Simulation summary

ScCo2B6 [Immm]; r2SCAN; plasma frequency: 2.85 eV; rms Fermi velocity: 2.93 ×10⁵ m/s; resistivity times mean free path: 19.5 ×10⁻¹⁶ Ω m²; lowest plasma frequency: 1.91 eV; highest plasma frequency: 3.58 eV; resistivity times mean free path along best axis: 12.9 ×10⁻¹⁶ Ω m²
PuPaTl<sub>2</sub>S<sub>4</sub> [P2/m]; r2SCAN+rVV10; plasma frequency: 0.96 eV; rms Fermi velocity: 1.83 ×10⁵ m/s; resistivity times mean free path: 102 ×10⁻¹⁶ Ω m²; lowest plasma frequency: 0.02 eV; highest plasma frequency: 1.45 eV; resistivity times mean free path along best axis: 46.1 ×10⁻¹⁶ Ω m²
Sc<sub>5</sub>Sb<sub>2</sub> [Cmcm]; r2SCAN; plasma frequency: 2.36 eV; rms Fermi velocity: 2.37 ×10⁵ m/s; resistivity times mean free path: 22.6 ×10⁻¹⁶ Ω m²; lowest plasma frequency: 0.92 eV; highest plasma frequency: 2.86 eV; resistivity times mean free path along best axis: 15.3 ×10⁻¹⁶ Ω m²
Au<sub>8</sub>AgCu<sub>2</sub> [Cmmm]; r2SCAN; plasma frequency: 6.58 eV; rms Fermi velocity: 11.1 ×10⁵ m/s; resistivity times mean free path: 13.0 ×10⁻¹⁶ Ω m²; lowest plasma frequency: 6.40 eV; highest plasma frequency: 6.67 eV; resistivity times mean free path along best axis: 12.2 ×10⁻¹⁶ Ω m²
Heusler AlZrNi<sub>2</sub>; r2SCAN; plasma frequency: 4.57 eV; rms Fermi velocity: 3.80 ×10⁵ m/s; resistivity times mean free path: 9.42 ×10⁻¹⁶ Ω m²
AcNiZn [P-6m2]; r2SCAN; plasma frequency: 4.89 eV; rms Fermi velocity: 6.00 ×10⁵ m/s; resistivity times mean free path: 12.7 ×10⁻¹⁶ Ω m²; lowest plasma frequency: 4.08 eV; highest plasma frequency: 5.24 eV; resistivity times mean free path along best axis: 11.3 ×10⁻¹⁶ Ω m²
AgPtLa [Pnma]; r2SCAN; plasma frequency: 3.18 eV; rms Fermi velocity: 4.51 ×10⁵ m/s; resistivity times mean free path: 23.4 ×10⁻¹⁶ Ω m²; lowest plasma frequency: 2.75 eV; highest plasma frequency: 3.63 eV; resistivity times mean free path along best axis: 18.0 ×10⁻¹⁶ Ω m²
La2Si2I [Imma]; r2SCAN+rVV10; plasma frequency: 2.62 eV; rms Fermi velocity: 5.02 ×10⁵ m/s; resistivity times mean free path: 39.3 ×10⁻¹⁶ Ω m²; lowest plasma frequency: 1.14 eV; highest plasma frequency: 3.65 eV; resistivity times mean free path along best axis: 21.7 ×10⁻¹⁶ Ω m²
AlY<sub>6</sub>Se<sub>3</sub>S<sub>2</sub> [C2/m]; r2SCAN; plasma frequency: 3.53 eV; rms Fermi velocity: 5.37 ×10⁵ m/s; resistivity times mean free path: 22.6 ×10⁻¹⁶ Ω m²; lowest plasma frequency: 2.77 eV; highest plasma frequency: 3.94 eV; resistivity times mean free path along best axis: 18.4 ×10⁻¹⁶ Ω m²
Cr<sub>10</sub>MoC<sub>3</sub> [Fm-3m]; r2SCAN; plasma frequency: 0.84 eV; rms Fermi velocity: 0.81 ×10⁵ m/s; resistivity times mean free path: 62.0 ×10⁻¹⁶ Ω m²
MgAg2Zn3 [C2/m]; r2SCAN; plasma frequency: 7.64 eV; rms Fermi velocity: 12.2 ×10⁵ m/s; resistivity times mean free path: 10.8 ×10⁻¹⁶ Ω m²; lowest plasma frequency: 7.23 eV; highest plasma frequency: 8.26 eV; resistivity times mean free path along best axis: 9.50 ×10⁻¹⁶ Ω m²
PuNi<sub>2</sub>O<sub>6</sub> [Pnnm]; r2SCAN+U; plasma frequency: 1.55 eV; rms Fermi velocity: 1.88 ×10⁵ m/s; resistivity times mean free path: 41.4 ×10⁻¹⁶ Ω m²; lowest plasma frequency: 0.70 eV; highest plasma frequency: 1.98 eV; resistivity times mean free path along best axis: 27.7 ×10⁻¹⁶ Ω m²